Simulation summary

At the r2SCAN+rVV10 level, ZnSrBaS3 [Pnma] shows an average electron effective mass of 0.50 mₑ.
At the r²SCAN level, IrRh3Na4S8 [R-3m] shows an average electron effective mass of 0.47 mₑ.
At the HSE06+D3(BJ) level, C7H8O2Te [P-1] (under 2 GPa pressure) shows an average electron effective mass of 1.64 mₑ.
According to r²SCAN, Na2TbMoO8P [Ibca] has an average electron effective mass of 4.60 mₑ.
According to HSE06+D3(BJ), C6H22N2O6P2 [P2_1/c] has an average electron effective mass of 1.59 mₑ.
At the r²SCAN level, Na10O3Cl4 [I4/mmm] shows an average electron effective mass of 0.41 mₑ.
According to r2SCAN+D3(BJ), CH7N7O4 [Pc] (-3% biaxial strain in the (001) plane) (remark: doubtful) has an average electron effective mass of 5.74 mₑ.
According to GGA-PBEsol, AlGaPSb [Pmc2_1] (remark: doubtful: the gap is so narrow that the bands may be inverted) has an average electron effective mass of 0.12 mₑ.
At the LDA level, Cu2ZnSiSSe3 [Cm] shows an average electron effective mass of 0.09 mₑ.
At the r2SCAN+rVV10 level, HgCaSrAs2 [Cmc2_1] shows an average electron effective mass of 0.13 mₑ.
According to r2SCAN+rVV10, NpLiRbTe3 [Cmcm] has an average electron effective mass of 5.10 mₑ.
At the r2SCAN+rVV10 level, RbGeH [P21/m] shows an average electron effective mass of 0.19 mₑ.
At the r2SCAN+rVV10 level, HfHgS2 [P3m1] shows an average electron effective mass of 0.46 mₑ.
According to GGA-PBEsol, Ti3La4O12 [R-3] has an average electron effective mass of 1.60 mₑ.
According to r²SCAN, WPbBa2O6 [C2/m] has an average electron effective mass of 0.69 mₑ.
According to r2SCAN+rVV10, Cd3PI2Br [Pm] has an average electron effective mass of 0.23 mₑ.